r2SCAN+rVV10 predicts that Sr$_{19}$Ga$_9$N$_9$ (space group C2/m, No. 12) has an energy of the cheapest swap of two unlike atoms of -0.04 eV.

r2SCAN+rVV10 predicts that ThTe2 (space group Pnma) (elements: metals) has an energy of the cheapest swap of two unlike atoms of 4.76 eV.

r2SCAN+rVV10 gives LaCuTe2 (space group Pnma) an energy of the cheapest swap of two unlike atoms of 0.64 eV.

DFT (r2SCAN) gives Ta$_4$CoGe (space group P4/mcc, No. 124) an energy of the cheapest swap of two unlike atoms of 0.09 eV.